ZrGeTe4 [Cmc2_1]; r²SCAN+rVV10; phonon entropy S_ph(50 K): 39.6 J/(mol K); phonon entropy S_ph(100 K): 102.6 J/(mol K); phonon entropy S_ph(200 K): 190.8 J/(mol K); phonon entropy S_ph(298 K): 247.8 J/(mol K); phonon entropy S_ph(600 K): 350.4 J/(mol K); phonon entropy S_ph(1000 K): 426.0 J/(mol K)
Ca5Ge2P6 [Pbam]; r²SCAN; phonon entropy S_ph(50 K): 23 J/(mol K); phonon entropy S_ph(100 K): 103 J/(mol K); phonon entropy S_ph(200 K): 259 J/(mol K); phonon entropy S_ph(298 K): 372 J/(mol K); phonon entropy S_ph(600 K): 588 J/(mol K); phonon entropy S_ph(1000 K): 751 J/(mol K)
mückeite (BiCuNiS3); r²SCAN; phonon entropy S_ph(50 K): 25.8 J/(mol K); phonon entropy S_ph(100 K): 67.2 J/(mol K); phonon entropy S_ph(200 K): 138.6 J/(mol K); phonon entropy S_ph(298 K): 190.2 J/(mol K); phonon entropy S_ph(600 K): 289.8 J/(mol K); phonon entropy S_ph(1000 K): 364.8 J/(mol K)
Ag3Mg2SbO6 [P3112]; r²SCAN; phonon entropy S_ph(50 K): 26 J/(mol K); phonon entropy S_ph(100 K): 78 J/(mol K); phonon entropy S_ph(200 K): 178 J/(mol K); phonon entropy S_ph(298 K): 262 J/(mol K); phonon entropy S_ph(600 K): 444 J/(mol K); phonon entropy S_ph(1000 K): 590 J/(mol K)
CuMgO2 [Cmme]; r²SCAN; phonon entropy S_ph(50 K): 2.0 J/(mol K); phonon entropy S_ph(100 K): 12.4 J/(mol K); phonon entropy S_ph(200 K): 42.8 J/(mol K); phonon entropy S_ph(298 K): 71.2 J/(mol K); phonon entropy S_ph(600 K): 132.4 J/(mol K); phonon entropy S_ph(1000 K): 181.2 J/(mol K)
YAcO2Se [P4mm]; r²SCAN; phonon entropy S_ph(50 K): 16.0 J/(mol K); phonon entropy S_ph(100 K): 48.0 J/(mol K); phonon entropy S_ph(200 K): 103.5 J/(mol K); phonon entropy S_ph(298 K): 144.5 J/(mol K); phonon entropy S_ph(600 K): 225.5 J/(mol K); phonon entropy S_ph(1000 K): 288.0 J/(mol K)
minyulite (KAl2(PO4)2F·4H2O); r²SCAN+rVV10; phonon entropy S_ph(50 K): 18 J/(mol K); phonon entropy S_ph(100 K): 70 J/(mol K); phonon entropy S_ph(200 K): 200 J/(mol K); phonon entropy S_ph(298 K): 320 J/(mol K); phonon entropy S_ph(600 K): 611 J/(mol K); phonon entropy S_ph(1000 K): 876 J/(mol K)
MgV5O12 [P1]; r²SCAN+U; phonon entropy S_ph(50 K): 25 J/(mol K); phonon entropy S_ph(100 K): 86 J/(mol K); phonon entropy S_ph(200 K): 223 J/(mol K); phonon entropy S_ph(298 K): 340 J/(mol K); phonon entropy S_ph(600 K): 599 J/(mol K); phonon entropy S_ph(1000 K): 815 J/(mol K)
C15 YbCo2; r²SCAN; phonon entropy S_ph(50 K): 15.0 J/(mol K); phonon entropy S_ph(100 K): 42.9 J/(mol K); phonon entropy S_ph(200 K): 85.5 J/(mol K); phonon entropy S_ph(298 K): 113.4 J/(mol K); phonon entropy S_ph(600 K): 164.4 J/(mol K); phonon entropy S_ph(1000 K): 202.5 J/(mol K)
CoNi4 [R-3m]; r²SCAN; phonon entropy S_ph(50 K): 5.5 J/(mol K); phonon entropy S_ph(100 K): 32.5 J/(mol K); phonon entropy S_ph(200 K): 91.5 J/(mol K); phonon entropy S_ph(298 K): 135.5 J/(mol K); phonon entropy S_ph(600 K): 218.5 J/(mol K); phonon entropy S_ph(1000 K): 281.5 J/(mol K)
CuMn(PO4)2 [P21/m]; r²SCAN+U; phonon entropy S_ph(50 K): 13 J/(mol K); phonon entropy S_ph(100 K): 48 J/(mol K); phonon entropy S_ph(200 K): 126 J/(mol K); phonon entropy S_ph(298 K): 194 J/(mol K); phonon entropy S_ph(600 K): 356 J/(mol K); phonon entropy S_ph(1000 K): 496 J/(mol K)
Y9In3N2 [P-3m1]; r²SCAN; phonon entropy S_ph(50 K): 63 J/(mol K); phonon entropy S_ph(100 K): 195 J/(mol K); phonon entropy S_ph(200 K): 386 J/(mol K); phonon entropy S_ph(298 K): 514 J/(mol K); phonon entropy S_ph(600 K): 750 J/(mol K); phonon entropy S_ph(1000 K): 927 J/(mol K)
RbNa2BO3 [Pmmn]; r²SCAN; phonon entropy S_ph(50 K): 14.7 J/(mol K); phonon entropy S_ph(100 K): 49.7 J/(mol K); phonon entropy S_ph(200 K): 114.1 J/(mol K); phonon entropy S_ph(298 K): 163.1 J/(mol K); phonon entropy S_ph(600 K): 264.6 J/(mol K); phonon entropy S_ph(1000 K): 347.9 J/(mol K)
Ag2ScInSe4 [I-4]; r²SCAN+rVV10; phonon entropy S_ph(50 K): 81.6 J/(mol K); phonon entropy S_ph(100 K): 163.2 J/(mol K); phonon entropy S_ph(200 K): 277.6 J/(mol K); phonon entropy S_ph(298 K): 352.0 J/(mol K); phonon entropy S_ph(600 K): 488.0 J/(mol K); phonon entropy S_ph(1000 K): 589.6 J/(mol K)
RhGeTe3 [R-3]; r²SCAN+rVV10; phonon entropy S_ph(50 K): 26.5 J/(mol K); phonon entropy S_ph(100 K): 73.5 J/(mol K); phonon entropy S_ph(200 K): 144.0 J/(mol K); phonon entropy S_ph(298 K): 190.5 J/(mol K); phonon entropy S_ph(600 K): 275.5 J/(mol K); phonon entropy S_ph(1000 K): 338.5 J/(mol K)
BaCrF5 [P212121]; r²SCAN+U; phonon entropy S_ph(50 K): 16.8 J/(mol K); phonon entropy S_ph(100 K): 53.9 J/(mol K); phonon entropy S_ph(200 K): 123.9 J/(mol K); phonon entropy S_ph(298 K): 178.5 J/(mol K); phonon entropy S_ph(600 K): 289.1 J/(mol K); phonon entropy S_ph(1000 K): 375.9 J/(mol K)
GeTeSe [P1]; r²SCAN+rVV10; phonon entropy S_ph(50 K): 25.2 J/(mol K); phonon entropy S_ph(100 K): 55.2 J/(mol K); phonon entropy S_ph(200 K): 97.8 J/(mol K); phonon entropy S_ph(298 K): 125.7 J/(mol K); phonon entropy S_ph(600 K): 176.4 J/(mol K); phonon entropy S_ph(1000 K): 214.5 J/(mol K)
Ag3NbTe4 [P-43m]; r²SCAN+rVV10; phonon entropy S_ph(50 K): 72.8 J/(mol K); phonon entropy S_ph(100 K): 159.2 J/(mol K); phonon entropy S_ph(200 K): 277.6 J/(mol K); phonon entropy S_ph(298 K): 353.6 J/(mol K); phonon entropy S_ph(600 K): 490.4 J/(mol K); phonon entropy S_ph(1000 K): 592.0 J/(mol K)
YCuS2 [P3m1]; r²SCAN; phonon entropy S_ph(50 K): 12.4 J/(mol K); phonon entropy S_ph(100 K): 40.8 J/(mol K); phonon entropy S_ph(200 K): 90.8 J/(mol K); phonon entropy S_ph(298 K): 126.0 J/(mol K); phonon entropy S_ph(600 K): 192.8 J/(mol K); phonon entropy S_ph(1000 K): 242.8 J/(mol K)
MgFeSiO4 [Pnma]; r²SCAN+U; phonon entropy S_ph(50 K): 3.5 J/(mol K); phonon entropy S_ph(100 K): 19.6 J/(mol K); phonon entropy S_ph(200 K): 65.1 J/(mol K); phonon entropy S_ph(298 K): 107.8 J/(mol K); phonon entropy S_ph(600 K): 206.5 J/(mol K); phonon entropy S_ph(1000 K): 289.1 J/(mol K)
KCaUCl6 [P-31c]; r²SCAN+U; phonon entropy S_ph(50 K): 72.9 J/(mol K); phonon entropy S_ph(100 K): 162.9 J/(mol K); phonon entropy S_ph(200 K): 290.7 J/(mol K); phonon entropy S_ph(298 K): 375.3 J/(mol K); phonon entropy S_ph(600 K): 528.3 J/(mol K); phonon entropy S_ph(1000 K): 641.7 J/(mol K)
Sr3Y2Ge3O12 garnet; r²SCAN; phonon entropy S_ph(50 K): 24 J/(mol K); phonon entropy S_ph(100 K): 100 J/(mol K); phonon entropy S_ph(200 K): 266 J/(mol K); phonon entropy S_ph(298 K): 406 J/(mol K); phonon entropy S_ph(600 K): 708 J/(mol K); phonon entropy S_ph(1000 K): 952 J/(mol K)
Rb3V2Br9 [P6_3/mmc]; r²SCAN+U+rVV10; phonon entropy S_ph(50 K): 147 J/(mol K); phonon entropy S_ph(100 K): 312 J/(mol K); phonon entropy S_ph(200 K): 524 J/(mol K); phonon entropy S_ph(298 K): 657 J/(mol K); phonon entropy S_ph(600 K): 897 J/(mol K); phonon entropy S_ph(1000 K): 1075 J/(mol K)
Ga2GeS [I-42d]; r²SCAN; phonon entropy S_ph(50 K): 14.0 J/(mol K); phonon entropy S_ph(100 K): 42.4 J/(mol K); phonon entropy S_ph(200 K): 92.0 J/(mol K); phonon entropy S_ph(298 K): 127.2 J/(mol K); phonon entropy S_ph(600 K): 194.0 J/(mol K); phonon entropy S_ph(1000 K): 244.4 J/(mol K)